{"compound": "C18H42N4O4", "space_group": "P-1", "method": "r2SCAN+rVV10", "occupation n_2p per N atom": 4.2, "occupied N 2p band center relative to the valence band maximum [eV]": -4.47}
{"compound": "Ca4PtAu", "space_group": "P4/mmm", "method": "r2SCAN meta-GGA", "occupation n_5d per Pt atom": 9.6, "normalized first moment of the occupied Pt 5d projected density of states about E_F [eV]": -3.22, "occupation n_5d per Au atom": 9.9, "normalized first moment of the occupied Au 5d projected density of states about E_F [eV]": -5.10}
{"compound": "Ba3MgZn2", "space_group": "P4/mmm", "method": "r2SCAN meta-GGA", "occupation n_5p per Ba atom": 6.0, "normalized first moment of the occupied Ba 5p projected density of states about E_F [eV]": -14.14, "occupation n_3d per Zn atom": 10, "normalized first moment of the occupied Zn 3d projected density of states about E_F [eV]": -7.18}
{"compound": "YIr4Ga6", "space_group": "P-6m2", "method": "r2SCAN meta-GGA", "occupation n_4p per Ga atom": 2.0, "normalized first moment of the occupied Ga 4p projected density of states about E_F [eV]": -4.17}
{"compound": "Th6Mn23-type Y6Fe23", "method": "r2SCAN meta-GGA", "occupation n_4d per Y atom": 2.3, "normalized first moment of the occupied Y 4d projected density of states about E_F [eV]": -1.84, "occupation n_3d per Fe atom": 6.7, "normalized first moment of the occupied Fe 3d projected density of states about E_F [eV]": -2.36}
{"compound": "RbNbO(P2O7)", "space_group": "P2_1/c", "method": "r2SCAN meta-GGA", "occupation n_2p per O atom": 5.0, "occupied O 2p band center relative to the valence band maximum [eV]": -2.48}
{"compound": "NiCu4Ga", "space_group": "C2/m", "method": "r2SCAN meta-GGA", "occupation n_3d per Ni atom": 9.0, "normalized first moment of the occupied Ni 3d projected density of states about E_F [eV]": -1.62, "occupation n_3d per Cu atom": 9.7, "normalized first moment of the occupied Cu 3d projected density of states about E_F [eV]": -3.31, "occupation n_4s per Ga atom": 1.3, "normalized first moment of the occupied Ga 4s projected density of states about E_F [eV]": -7.40}
{"compound": "Zr2O(AsO4)2", "space_group": "Cmce", "method": "r2SCAN meta-GGA", "occupation n_2p per O atom": 4.9, "occupied O 2p band center relative to the valence band maximum [eV]": -2.19}
{"compound": "RbAgTcCl6", "space_group": "P-31c", "method": "r2SCAN+rVV10", "occupation n_4p per Rb atom": 6.0, "occupied Rb 4p band center relative to the valence band maximum [eV]": -9.57, "occupation n_4d per Ag atom": 9.9, "occupied Ag 4d band center relative to the valence band maximum [eV]": -1.44, "occupation n_4d per Tc atom": 5.1, "occupied Tc 4d band center relative to the valence band maximum [eV]": -3.31}
{"compound": "Na3Cr3SnS8", "space_group": "R-3m", "method": "r2SCAN meta-GGA", "occupation n_3d per Cr atom": 4.6, "occupied Cr 3d band center relative to the valence band maximum [eV]": -1.76, "occupation n_5s per Sn atom": 1.2, "occupied Sn 5s band center relative to the valence band maximum [eV]": -7.72, "occupation n_5p per Sn atom": 2.0, "occupation n_3p per S atom": 4.8}
{"compound": "K2UO4", "space_group": "I4/mmm", "method": "r2SCAN meta-GGA", "occupation n_2p per O atom": 4.6, "occupied O 2p band center relative to the valence band maximum [eV]": -2.08}
{"compound": "Sc2MgAu4Ga", "space_group": "R-3m", "method": "r2SCAN meta-GGA", "occupation n_3d per Sc atom": 2.0, "normalized first moment of the occupied Sc 3d projected density of states about E_F [eV]": -2.65, "occupation n_5d per Au atom": 9.6, "normalized first moment of the occupied Au 5d projected density of states about E_F [eV]": -5.15, "occupation n_4s per Ga atom": 1.4, "normalized first moment of the occupied Ga 4s projected density of states about E_F [eV]": -6.49}
{"compound": "Ag5Zn2Sn", "space_group": "I4/mmm", "method": "r2SCAN meta-GGA", "occupation n_5p per Sn atom": 3.4, "normalized first moment of the occupied Sn 5p projected density of states about E_F [eV]": -3.81}
{"compound": "C14H12F2MgO6", "space_group": "P2_1/c", "method": "r2SCAN+rVV10", "occupation n_1s per H atom": 0.6, "occupied H 1s band center relative to the valence band maximum [eV]": -5.72, "occupation n_2p per C atom": 2.6, "occupied C 2p band center relative to the valence band maximum [eV]": -4.40, "occupation n_2p per O atom": 4.9, "occupied O 2p band center relative to the valence band maximum [eV]": -3.39}
{"compound": "La3Co4Ga2", "space_group": "C2/m", "method": "r2SCAN meta-GGA", "occupation n_4s per Ga atom": 1.2, "normalized first moment of the occupied Ga 4s projected density of states about E_F [eV]": -6.89, "occupation n_4p per Ga atom": 2.5, "normalized first moment of the occupied Ga 4p projected density of states about E_F [eV]": -2.50}
{"compound": "C8H4O8Pb2", "space_group": "P-1", "method": "r2SCAN+rVV10", "occupation n_2p per C atom": 2.2, "occupied C 2p band center relative to the valence band maximum [eV]": -5.29, "occupation n_2p per O atom": 4.7, "occupied O 2p band center relative to the valence band maximum [eV]": -3.29}
{"compound": "Fr2RbCoF6", "space_group": "Immm", "method": "r2SCAN+U", "occupation n_4p per Rb atom": 6.0, "occupied Rb 4p band center relative to the valence band maximum [eV]": -7.90, "occupation n_3d per Co atom": 6.6, "occupied Co 3d band center relative to the valence band maximum [eV]": -4.24, "occupation n_2p per F atom": 5.7, "occupied F 2p band center relative to the valence band maximum [eV]": -1.82}
{"compound": "Ti2Pd2Cu2GaAl", "space_group": "P-4m2", "method": "r2SCAN meta-GGA", "occupation n_3d per Ti atom": 2.9, "normalized first moment of the occupied Ti 3d projected density of states about E_F [eV]": -2.09, "occupation n_4d per Pd atom": 9.2, "normalized first moment of the occupied Pd 4d projected density of states about E_F [eV]": -4.05, "occupation n_3d per Cu atom": 9.7, "normalized first moment of the occupied Cu 3d projected density of states about E_F [eV]": -3.40}
{"compound": "Ba2InSbTe5", "space_group": "Cmc2_1", "method": "r2SCAN+rVV10", "occupation n_5p per Ba atom": 6.0, "occupied Ba 5p band center relative to the valence band maximum [eV]": -13.17, "occupation n_5s per In atom": 1.1, "occupied In 5s band center relative to the valence band maximum [eV]": -5.96, "occupation n_5p per In atom": 1.8, "occupation n_5s per Sb atom": 1.9}
{"compound": "La2RhIrSn4", "space_group": "Amm2", "method": "r2SCAN meta-GGA", "occupation n_5d per La atom": 2.1, "normalized first moment of the occupied La 5d projected density of states about E_F [eV]": -2.20, "occupation n_4f per La atom": 0.2, "normalized first moment of the occupied La 4f projected density of states about E_F [eV]": -1.54, "occupation n_4d per Rh atom": 8.5, "normalized first moment of the occupied Rh 4d projected density of states about E_F [eV]": -2.44}
{"compound": "DyMn12", "space_group": "I-4m2", "method": "r2SCAN meta-GGA", "occupation n_5d per Dy atom": 2.5, "normalized first moment of the occupied Dy 5d projected density of states about E_F [eV]": -2.27, "occupation n_3d per Mn atom": 5.6, "normalized first moment of the occupied Mn 3d projected density of states about E_F [eV]": -3.38}
{"compound": "Ba2ZnSn2", "space_group": "C2/m", "method": "r2SCAN meta-GGA", "occupation n_5p per Ba atom": 6.0, "normalized first moment of the occupied Ba 5p projected density of states about E_F [eV]": -14.25, "occupation n_3d per Zn atom": 10, "normalized first moment of the occupied Zn 3d projected density of states about E_F [eV]": -7.56, "occupation n_5s per Sn atom": 1.7, "normalized first moment of the occupied Sn 5s projected density of states about E_F [eV]": -7.25}
{"compound": "LaGd2Mg3Ir3", "space_group": "Amm2", "method": "r2SCAN meta-GGA", "occupation n_5d per La atom": 2.4, "normalized first moment of the occupied La 5d projected density of states about E_F [eV]": -2.61, "occupation n_4f per La atom": 0.2, "normalized first moment of the occupied La 4f projected density of states about E_F [eV]": -1.91, "occupation n_5d per Gd atom": 2.2, "normalized first moment of the occupied Gd 5d projected density of states about E_F [eV]": -2.58}
{"compound": "La5Ru2Pt", "space_group": "I4/mcm", "method": "r2SCAN meta-GGA", "occupation n_5d per Pt atom": 9.0, "normalized first moment of the occupied Pt 5d projected density of states about E_F [eV]": -3.05}
{"compound": "NbRh", "space_group": "Pmma", "method": "r2SCAN meta-GGA", "occupation n_4d per Nb atom": 4.1, "normalized first moment of the occupied Nb 4d projected density of states about E_F [eV]": -2.43, "occupation n_4d per Rh atom": 8.2, "normalized first moment of the occupied Rh 4d projected density of states about E_F [eV]": -2.99}
{"compound": "Sc5Rh4Pt", "space_group": "P4/mmm", "method": "r2SCAN meta-GGA", "occupation n_3d per Sc atom": 1.8, "normalized first moment of the occupied Sc 3d projected density of states about E_F [eV]": -2.88, "occupation n_4d per Rh atom": 8.4, "normalized first moment of the occupied Rh 4d projected density of states about E_F [eV]": -3.01, "occupation n_5d per Pt atom": 9.0, "normalized first moment of the occupied Pt 5d projected density of states about E_F [eV]": -4.08}
{"compound": "LaCuMg2Se4", "space_group": "Cmcm", "method": "r2SCAN meta-GGA", "occupation n_5d per La atom": 1.8, "occupation n_4f per La atom": 0.2, "occupied La 4f band center relative to the valence band maximum [eV]": -1.70, "occupation n_3d per Cu atom": 9.8, "occupied Cu 3d band center relative to the valence band maximum [eV]": -1.98, "occupation n_4p per Se atom": 5.1}
{"compound": "Sr3MgIr2O9", "space_group": "P-3m1", "method": "r2SCAN meta-GGA", "occupation n_5d per Ir atom": 6.3, "normalized first moment of the occupied Ir 5d projected density of states about E_F [eV]": -4.97, "occupation n_2p per O atom": 5.1, "normalized first moment of the occupied O 2p projected density of states about E_F [eV]": -3.90}
{"compound": "LaAu3Sb2", "space_group": "P-1", "method": "r2SCAN meta-GGA", "occupation n_5s per Sb atom": 1.7, "normalized first moment of the occupied Sb 5s projected density of states about E_F [eV]": -9.80, "occupation n_5p per Sb atom": 3.6, "normalized first moment of the occupied Sb 5p projected density of states about E_F [eV]": -3.57}
{"compound": "SrFe2AsP", "space_group": "I4mm", "method": "r2SCAN meta-GGA", "occupation n_3d per Fe atom": 6.8, "normalized first moment of the occupied Fe 3d projected density of states about E_F [eV]": -2.93, "occupation n_4s per As atom": 1.7, "normalized first moment of the occupied As 4s projected density of states about E_F [eV]": -11.61, "occupation n_4p per As atom": 4.3, "normalized first moment of the occupied As 4p projected density of states about E_F [eV]": -3.56}
{"compound": "RbLiMnTe2", "space_group": "I-4m2", "method": "r2SCAN+rVV10", "occupation n_5p per Te atom": 5.1, "occupied Te 5p band center relative to the valence band maximum [eV]": -1.85}
{"compound": "Ni2IrPd", "space_group": "P4/mmm", "method": "r2SCAN meta-GGA", "occupation n_3d per Ni atom": 8.7, "normalized first moment of the occupied Ni 3d projected density of states about E_F [eV]": -2.17, "occupation n_5d per Ir atom": 8.0, "normalized first moment of the occupied Ir 5d projected density of states about E_F [eV]": -3.73, "occupation n_4d per Pd atom": 9.3, "normalized first moment of the occupied Pd 4d projected density of states about E_F [eV]": -3.23}